Calculated properties

* Al(111) on Al2O3(11−20) (corundum structure): r2SCAN+rVV10 interface spacing 1.79 Å